Within HISS+SOC, NiSe2 (P-3m1, no. 164) is found to have a N(E) within ~0.2 eV of EF of 0.331 states/eV per atom and a mean magnitude of the group velocity on the Fermi surface of 5.193 10⁵ m/s.